First-principles data

According to r2SCAN, YBSe$_3$ (P2$_1$/c) has a volume of the conventional unit cell (20 atoms) of 448.4 Å³. According to r2SCAN, TaTiW$_2$ (P4$_2$/mmc) has a conventional cell volume of 262.9 Å³ and a number of atoms in the cell of 16. At the r2SCAN level, AlGa3S4 (C2) shows a cell volume of 337.4 Å³ and a number of formula units Z of 2. At the PBEsol level, MoNb4CN4 (P3m1) shows a conventional cell volume of 106.1 Å³ and a number of formula units Z of 1. At the r²SCAN+rVV10 level, Ba$_3$RhZn (Pmmn) shows a volume of the conventional unit cell (10 atoms) of 374.0 Å³. At the PET-OMAD-S (machine-learned potential) level, CdAs (Pbca) shows a unit-cell volume of 372.9 Å³, a number of formula units Z of 8 and a volume per atom of 23.31 Å³. At the PET-OMat-S+D3(BJ) (machine-learned potential) level, Cs2SCl4Br2 (I4/mmm) shows a cell volume V (18 atoms) of 560.4 Å³. At the optB86b-vdW level, LiOH·H2O (Cmc21) shows a volume of the unit cell (24 atoms) of 183.8 Å³. According to r2SCAN, CsAgS3 (C2/c) has a unit cell volume of 572.5 Å³, a number of atoms in the cell of 20 and a volume per atom of 28.63 Å³. According to r²SCAN+U, K$_3$LiPu$_2$O$_9$ (P-3m1) has a volume of the unit cell of 217.2 Å³ and a number of formula units Z of 1. According to r2SCAN, Ta$_9$Fe$_{21}$Al$_{10}$ (P4/mmm) has a volume of the conventional unit cell of 504.4 Å³ and a number of formula units Z of 1. According to r²SCAN+SOC, YNbSi (P4/nmm) has a unit cell volume (6 atoms) of 124.9 Å³. At the r²SCAN+U level, AlWO$_4$ (P2$_1$/c) shows a unit-cell volume of 241.4 Å³ and a number of formula units Z of 4. At the r2SCAN level, Ti$_4$RhC$_3$ (R-3m) shows a unit cell volume (hexagonal axes, Z = 3) of 275.0 Å³. At the PET-MAD-S 1.6 (machine-learned potential) level, palladium diantimonide (Pa-3) shows a unit cell volume (Z = 4) of 279.0 Å³ and a volume per atom of 23.25 Å³. At the r2SCAN level, Sc$_3$Ru$_2$Ir (P4/mmm) shows a unit cell volume of 98.04 Å³, a number of atoms in the cell of 6 and a volume per atom of 16.34 Å³.